formula  space group  method  minimum vertical separation between the two lowest conduction bands near the CBM (HSE06, up to 5 eV) [eV]
rhombohedral Ga₂Be₅N₂S₅  R3m, No. 160  HSE  1.55